Nb14TaW in Cmmm
functional: r2SCAN
unit cell volume (32 atoms): 571.5 Å³
volume per atom: 17.86 Å³

Li4AgCl5 in I-4
functional: r2SCAN
unit cell volume (Z = 2): 430.0 Å³

C2CdTi2Zr in P6_3/mmc
functional: r2SCAN
unit cell volume: 174.2 Å³
number of atoms in the cell: 12

InPd3 in Pm-3m
functional: MS2
unit cell volume: 62.72 Å³
number of atoms in the cell: 4

MoO3 in Pnna
functional: HSEsol
unit cell volume: 216.3 Å³
number of formula units Z: 4

PtW in P4/mmm
functional: r2SCAN
unit cell volume: 30.54 Å³
number of formula units Z: 1

AlAs3Ga3Sb in R3m
functional: SevenNet-0 (machine-learned potential)
unit cell volume (hexagonal axes): 602.1 Å³
number of formula units Z: 3

cubic calcium difluoride
functional: PBE
unit cell volume (12 atoms): 166.9 Å³